Simulation summary

Compound & Symmetry & Theory & Result \\
\hline
orthorhombic LiBeN₂H₅F₄ & Pna2₁, No. 33 & r²SCAN & dNN(N–H) 1.02 Å; dNN(Be–F) 1.53 Å; dNN(Li–F) 1.83 Å \\
trigonal PuAgZnAs₂ & P3m1, No. 156 & r²SCAN & dNN(Ag–As) 2.62 Å; dNN(Zn–As) 2.62 Å; dNN(Pu–As) 2.93 Å \\
monoclinic ordered Ta₀.₅Nb₀.₅IrGe & Pm, No. 6 & r²SCAN & dNN(Ir–Ge) 2.58 Å; dNN(Nb–Ir) 2.59 Å; dNN(Ta–Ir) 2.59 Å \\
orthorhombic Ac₂NI₂Cl & Ibam, No. 72 & r2SCAN+rVV10 & dNN(Ac–N) 2.47 Å; dNN(Ac–Cl) 3.05 Å; dNN(Ac–I) 3.43 Å \\
trigonal CsPbBiI₆ & P312, No. 149 & r2SCAN+rVV10 & dNN(Bi–I) 3.09 Å; dNN(Pb–I) 3.22 Å; dNN(Cs–I) 3.75 Å \\
rhombohedral SmHCl₂ & R3m, No. 160 & r2SCAN+rVV10 & dNN(Sm–H) 2.21 Å; dNN(Sm–Cl) 2.83 Å \\
orthorhombic SrCoN₃ & Cmcm, No. 63 & r²SCAN & minimum N–N interatomic distance 1.20 Å; dNN(Co–N) 1.79 Å; dNN(Sr–N) 2.71 Å \\
rhombohedral Zr₂RhZn₁₆ & R3m, No. 160 & r²SCAN & minimum Zn–Zn interatomic distance 2.47 Å; dNN(Rh–Zn) 2.62 Å; dNN(Zr–Rh) 2.89 Å; dNN(Zr–Zn) 2.98 Å \\
monoclinic C₄H₄ClN₃ & P2₁/c, No. 14 & r2SCAN+rVV10 & dNN(H–N) 1.02 Å; dNN(C–H) 1.08 Å; dNN(C–N) 1.31 Å; dNN(C–Cl) 1.73 Å \\
AgSn3Se4 & I4/mmm & r2SCAN+rVV10 & dNN(Ag–Se) 2.88 Å; dNN(Sn–Se) 2.91 Å \\
Sr2MgIn4Al3 & P-4m2 & r²SCAN & dNN(In–Al) 2.68 Å; dNN(Mg–In) 2.86 Å; dNN(Sr–Al) 3.53 Å \\
monoclinic NaTl₂PaSe₄ & P2/m, No. 10 & r2SCAN+rVV10 & dNN(Pa–Se) 2.69 Å; dNN(Na–Se) 2.93 Å; dNN(Tl–Se) 3.19 Å \\
orthorhombic ordered Ga₀.₅Al₀.₅N & Pmc2₁, No. 26 & r²SCAN & dNN(Al–N) 1.89 Å; dNN(Ga–N) 1.94 Å \\
CaRh2In5 & Immm & r²SCAN & dNN(Rh–In) 2.61 Å; dNN(Ca–In) 3.52 Å \\
orthorhombic Mn₂NiRh₅ & Pbam, No. 55 & r²SCAN & dNN(Mn–Rh) 2.61 Å; dNN(Ni–Rh) 2.62 Å \\
monoclinic K₂LaPmTe₄ & P2/m, No. 10 & r2SCAN+rVV10 & dNN(Pm–Te) 3.17 Å; dNN(La–Te) 3.22 Å; dNN(K–Te) 3.48 Å \\
monoclinic LiSrPdF₆ & C2, No. 5 & r²SCAN & dNN(Pd–F) 1.93 Å; dNN(Li–F) 1.97 Å; dNN(Sr–F) 2.40 Å \\
cubic Zn₃MnS₄ & P4̄3m, No. 215 & r²SCAN & dNN(Zn–S) 2.34 Å; dNN(Mn–S) 2.40 Å \\
chalcopyrite Ga₀.₅Al₀.₅As & - & r²SCAN & dNN(Al–As) 2.46 Å; dNN(Ga–As) 2.46 Å \\
cubic CaLaAuZn & F4̄3m, No. 216 & r²SCAN & dNN(Ca–Au) 3.20 Å; dNN(Ca–Zn) 3.20 Å; dNN(La–Au) 3.20 Å \\
RaHgO2 & R-3m & r2SCAN+rVV10 & dNN(Hg–O) 1.96 Å; dNN(Ra–O) 2.77 Å \\
orthorhombic FrH₂I & Pmmn, No. 59 & r2SCAN+rVV10 & minimum H–H interatomic distance 0.75 Å; dNN(H–I) 3.12 Å; dNN(Fr–H) 3.32 Å \\
triclinic NbSbF₁₀ & P1̄, No. 2 & r2SCAN+rVV10 & dNN(Nb–F) 1.81 Å; dNN(Sb–F) 1.86 Å \\
LaScNpO6 & P-31c & r²SCAN & dNN(Np–O) 2.06 Å; dNN(Sc–O) 2.11 Å; dNN(La–O) 2.46 Å \\
NaMn(SCN)3·3H2O & P-3 & r2SCAN+rVV10 & dNN(O–H) 0.97 Å; dNN(C–N) 1.18 Å; dNN(C–S) 1.63 Å; dNN(Mn–N) 2.10 Å; dNN(Na–O) 2.34 Å \\
triclinic C₁₄H₁₁N₃S₂ & P1̄, No. 2 & r2SCAN+rVV10 & dNN(C–H) 1.08 Å; dNN(C–N) 1.29 Å; minimum C–C interatomic distance 1.37 Å; dNN(C–S) 1.66 Å \\
monoclinic K₃WBr₂Cl₆ & C2/m, No. 12 & r2SCAN+U+rVV10 & dNN(W–Cl) 2.34 Å; dNN(K–Br) 3.13 Å \\
orthorhombic Y₂As & Pnma, No. 62 & r2SCAN+rVV10 & dNN(Y–As) 2.86 Å \\
triclinic Rb₂PbIBr₆ & P1̄, No. 2 & r2SCAN+rVV10 & dNN(I–Br) 2.71 Å; dNN(Pb–Br) 2.79 Å; dNN(Rb–Br) 3.51 Å \\
LaMg2Pt2 & I4/mmm & r²SCAN & dNN(Mg–Pt) 2.70 Å; dNN(La–Pt) 3.22 Å \\
tetragonal CaPd₈Pt₄ & I4/mmm, No. 139 & r²SCAN & dNN(Pd–Pt) 2.63 Å; minimum Pd–Pd interatomic distance 2.74 Å; dNN(Ca–Pd) 3.15 Å \\
triclinic BaZnSi₃O₈ & P1̄, No. 2 & r²SCAN & dNN(Si–O) 1.58 Å; dNN(Zn–O) 1.90 Å; dNN(Ba–O) 2.69 Å \\